Computed values

La2PtPd [R-3m] was studied in GGA-PBEsol, where its elastic stiffness constant C13 equals 64.97 GPa, its elastic stiffness constant C33 equals 95.05 GPa, its elastic stiffness constant C44 equals 36.56 GPa, its ν_VRH equals 0.353, its vL (polycrystal) equals 3.428 km s⁻¹ and its polycrystalline shear wave velocity equals 1.634 km s⁻¹. Within HSE03, EuLaZn3In [No. 156] is found to have an elastic stiffness constant C13 of 25.43 GPa, an elastic stiffness constant C33 of 47.80 GPa, an elastic stiffness constant C44 of 17.43 GPa, a highest spin magnetic moment among all atomic sites of 7.041 Bohr magnetons, a ν_VRH of 0.267 and a vL (polycrystal) of 3.295 km s⁻¹. ordered Ga0.4Al0.6P0.4Sb0.6 [No. 160] was studied in GGA-PBEsol, where its elastic stiffness constant C13 equals 32.48 GPa, its elastic stiffness constant C33 equals 128.1 GPa, its elastic stiffness constant C44 equals 30.04 GPa, its ν_VRH equals 0.264, its Vickers hardness (empirical model) equals 5.323 GPa and its vL (polycrystal) equals 5.080 km s⁻¹. Y2NiZn [P4/mmm] was studied in GGA-PBEsol, where its elastic stiffness constant C13 equals 55.47 GPa, its elastic stiffness constant C33 equals 117.4 GPa, its elastic stiffness constant C44 equals 33.92 GPa, its ν_VRH equals 0.302, its vL (polycrystal) equals 4.518 km s⁻¹ and its polycrystalline shear wave velocity equals 2.406 km s⁻¹. Nb2In [No. 139] was studied in HSE06, where its elastic stiffness constant C13 equals 91.89 GPa, its elastic stiffness constant C33 equals 205.7 GPa, its elastic stiffness constant C44 equals 101.8 GPa, its ν_VRH equals 0.250, its vL (polycrystal) equals 5.481 km s⁻¹ and its polycrystalline shear wave velocity equals 3.166 km s⁻¹. Ca2ZnO3 [No. 164] was studied in GGA-PBEsol, where its elastic stiffness constant C13 equals 80.53 GPa, its elastic stiffness constant C33 equals 228.5 GPa, its elastic stiffness constant C44 equals 57.40 GPa, its ν_VRH equals 0.340, its vL (polycrystal) equals 6.682 km s⁻¹ and its polycrystalline shear wave velocity equals 3.292 km s⁻¹. Mn2FePt9 [No. 164] was studied in r²SCAN, where its elastic stiffness constant C13 equals 154.7 GPa, its elastic stiffness constant C33 equals 391.9 GPa, its elastic stiffness constant C44 equals 82.04 GPa, its highest spin magnetic moment among all atomic sites equals 4.144 Bohr magnetons, its ν_VRH equals 0.324 and its vL (polycrystal) equals 4.492 km s⁻¹. Cd3Mn3S2Se4 [No. 164] was studied in GGA-PBEsol (remark: not the ground state), where its elastic stiffness constant C13 equals 40.24 GPa, its elastic stiffness constant C33 equals 103.4 GPa, its elastic stiffness constant C44 equals 35.59 GPa, its highest spin magnetic moment among all atomic sites equals 4.201 Bohr magnetons, its ν_VRH equals 0.266 and its vL (polycrystal) equals 4.110 km s⁻¹. Au2AgCu [No. 123] was studied in GGA-PBEsol, where its elastic stiffness constant C13 equals 150.3 GPa, its elastic stiffness constant C33 equals 172.3 GPa, its elastic stiffness constant C44 equals 63.36 GPa, its direction-averaged Drude plasma frequency equals 8.243 eV, its intraband plasma frequency ωp (E ∥ ab) equals 8.534 eV and its intraband plasma frequency ωp (E ∥ c) equals 7.627 eV. Mn2SiMoC4 [No. 156] was studied in GGA-PBEsol, where its elastic stiffness constant C13 equals 162.4 GPa, its elastic stiffness constant C33 equals 380.5 GPa, its elastic stiffness constant C44 equals 33.80 GPa, its highest spin magnetic moment among all atomic sites equals 1.775 Bohr magnetons, its ν_VRH equals 0.371 and its vL (polycrystal) equals 7.264 km s⁻¹. Within HISS, MgNiGa [No. 107] is found to have an elastic stiffness constant C13 of 56.54 GPa, an elastic stiffness constant C33 of 111.9 GPa, an elastic stiffness constant C44 of 75.55 GPa, a ν_VRH of 0.231, a vL (polycrystal) of 5.215 km s⁻¹ and a polycrystalline shear wave velocity of 3.083 km s⁻¹. Within GGA-PBEsol, Na2CdSTe [No. 156] is found to have an elastic stiffness constant C13 of 16.25 GPa, an elastic stiffness constant C33 of 33.66 GPa, an elastic stiffness constant C44 of 14.38 GPa, a ν_VRH of 0.286, a vL (polycrystal) of 3.374 km s⁻¹ and a polycrystalline shear wave velocity of 1.846 km s⁻¹. Ag3Ga [No. 187] was studied in r²SCAN, where its elastic stiffness constant C13 equals 74.63 GPa, its elastic stiffness constant C33 equals 155.5 GPa, its elastic stiffness constant C44 equals 29.76 GPa, its ν_VRH equals 0.364, its vL (polycrystal) equals 3.780 km s⁻¹ and its polycrystalline shear wave velocity equals 1.746 km s⁻¹. Within HSE06, BaMgAu2 [No. 166] is found to have an elastic stiffness constant C13 of 24.82 GPa, an elastic stiffness constant C33 of 58.92 GPa, an elastic stiffness constant C44 of 16.31 GPa, a ν_VRH of 0.303, a vL (polycrystal) of 2.877 km s⁻¹ and a polycrystalline shear wave velocity of 1.531 km s⁻¹. Within GGA-PBEsol, Co2Ag [No. 164] is found to have an elastic stiffness constant C13 of 98.51 GPa, an elastic stiffness constant C33 of 284.7 GPa, an elastic stiffness constant C44 of 38.09 GPa, a highest spin magnetic moment among all atomic sites of 1.708 Bohr magnetons, a ν_VRH of 0.353 and a vL (polycrystal) of 5.056 km s⁻¹. HfIrAg2 [No. 123] was studied in GGA-PBEsol, where its elastic stiffness constant C13 equals 125.9 GPa, its elastic stiffness constant C33 equals 194.4 GPa, its elastic stiffness constant C44 equals 33.79 GPa, its direction-averaged Drude plasma frequency equals 4.488 eV, its intraband plasma frequency ωp (E ∥ ab) equals 4.753 eV and its intraband plasma frequency ωp (E ∥ c) equals 3.904 eV. Sc2TiIn [No. 123] was studied in r²SCAN, where its elastic stiffness constant C13 equals 72.47 GPa, its elastic stiffness constant C33 equals 88.55 GPa, its elastic stiffness constant C44 equals 82.69 GPa, its ν_VRH equals 0.289, its vL (polycrystal) equals 5.140 km s⁻¹ and its polycrystalline shear wave velocity equals 2.801 km s⁻¹. Within GGA-PBEsol, Ba2Au [R-3m] is found to have an elastic stiffness constant C13 of 7.44 GPa, an elastic stiffness constant C33 of 13.75 GPa, an elastic stiffness constant C44 of 4.86 GPa, a direction-averaged Drude plasma frequency of 3.009 eV, an intraband plasma frequency ωp (E ∥ ab) of 2.934 eV and an intraband plasma frequency ωp (E ∥ c) of 3.154 eV. Within GGA-PBEsol, Co3Pd2 [No. 123] (in the unit cell of Co3Ni2) is found to have an elastic stiffness constant C13 of 357.5 GPa, an elastic stiffness constant C33 of 579.4 GPa, an elastic stiffness constant C44 of 234.7 GPa, a highest spin magnetic moment among all atomic sites of 1.737 Bohr magnetons, a ν_VRH of 0.327 and a vL (polycrystal) of 7.471 km s⁻¹.